When Rh2TaTi3 in No. 123 is calculated with r²SCAN, the unit cell volume (Z = 1) is 93.42 Å³.
We ran r²SCAN on Ga2In2Te5Se in P1 and found that its unit cell volume is 333.5 Å³ and its number of formula units Z is 1.
When Cl2IRb in No. 166 is calculated with r2SCAN+rVV10, the unit cell volume (hexagonal axes, 12 atoms) is 384.7 Å³.
We ran r²SCAN on Al2InP2Sb in No. 8 and found that its unit cell volume is 297.7 Å³ and its number of atoms in the cell is 12.
When Pd3Si2Y2Zn in No. 4 is calculated with r²SCAN, the unit cell volume (Z = 2) is 281.8 Å³ and the volume per atom is 17.61 Å³.
We ran r²SCAN on HHg2MgMn2Rh4 in No. 139 and found that its unit cell volume is 290.6 Å³, its number of atoms in the cell is 20 and its volume per atom is 14.53 Å³.
When SrCaGe2 in Amm2 is calculated with optB88-vdW, the unit cell volume is 221.7 Å³ and the number of formula units Z is 2.
When Ba3O12SrTh4 in No. 161 is calculated with r²SCAN, the unit cell volume (hexagonal axes) is 2178 Å³ and the number of formula units Z is 6.
When AlCdCuTe3 in No. 8 is calculated with HISS, the unit cell volume is 356.3 Å³ and the number of atoms in the cell is 12.
When NbO4Sc in No. 18 is calculated with r²SCAN, the unit cell volume (Z = 2) is 140.2 Å³ and the volume per atom is 11.68 Å³.
When NTa2 in No. 164 is calculated with r²SCAN, the unit cell volume is 40.05 Å³ and the number of atoms in the cell is 3.
We ran rVV10 on Sn3GeTe4 in Amm2 (remark: doubtful: it relaxed to a cell whose proportions differ from the given one's by over 8%) and found that its unit cell volume is 532.7 Å³ and its number of formula units Z is 2.
We ran PBE on Ag3Au5Zn8 in No. 221 and found that its unit cell volume is 258.1 Å³ and its number of formula units Z is 1.
When BaPdInGe2 in I4mm is calculated with r²SCAN, the unit cell volume (Z = 2) is 236.8 Å³.
When hexagonal ZnIn2S4 in P-3m1 is calculated with rev-vdW-DF2, the unit cell volume is 327.9 Å³ and the number of formula units Z is 2.
We ran PBEsol on Nb2Pd3Pt in No. 25 and found that its unit cell volume is 91.91 Å³ and its number of formula units Z is 1.